{"compound": "trigonal Zn₂Mn₂Nb₂O₉", "space_group": "P3̄c1, no. 165", "method": "r2SCAN+U", "entropy of lattice vibrations at 50 K [J/(mol K)]": 22, "entropy of lattice vibrations at 100 K [J/(mol K)]": 82, "entropy of lattice vibrations at 200 K [J/(mol K)]": 212, "entropy of lattice vibrations at 298 K [J/(mol K)]": 320, "entropy of lattice vibrations at 600 K [J/(mol K)]": 548, "entropy of lattice vibrations at 1000 K [J/(mol K)]": 730}
{"compound": "Y2MgZn3", "space_group": "P-3m1", "method": "r2SCAN", "energy above the convex hull [meV atom⁻¹]": 33, "crystal binding energy relative to isolated atoms [eV atom⁻¹]": 2.75, "DOS at the Fermi level [per eV per atom]": 0.54, "bare Sommerfeld coefficient [mJ/(mol K²)]": 7.62, "D_calc [g/cm^3]": 5.31}